Computed values

Formula	Space group	Theory	Remark	Net magnetic moment [μB per formula unit]
GdAgS2	I41md	PBEsol	other calculations of this phase find no net moment	7.0
L12 Rh₃Sc	-	vdW-DF3-opt2	-	0.00